DFT results

trigonal Ga2Co11Ba6O26 (P-3m1, trigonal)
functional: r2SCAN+U
electron density of states mass: 7.3 m_e
effective density of conduction states at 300 K: 5e+20 per cm³
distance to the next conduction band of its spin: 0.00 eV
distance to the conduction bottom of the other spin: 0.16 eV
hole mass: 13 m_e
hole density of states mass: 10 m_e

bixbyite indium(III) oxide, neutral O-site vacancy (V_O), neutral
functional: r²SCAN
remark: In r2SCAN the vacancy relaxed to another form in the larger cell than in the smaller, whose atoms are shown below, with a neighbour's distance 0.23 Å different; this method missed its lab check
formation energy (against half a free O2 molecule): 4.07 eV